{"compound": "Ga3Al2BAs6", "space_group": "P3m1", "method": "DFT (r2SCAN)", "remark": "without LO-TO splitting", "highest phonon wavenumber at q = 0 (without LO–TO splitting) [cm^-1]": 639}
{"compound": "Rb4Hg2O", "space_group": "C2/m", "method": "DFT (r2SCAN)", "interband contribution to ε2 at 3 eV": 1.4, "interband contribution to ε2 at 5 eV": 2.1}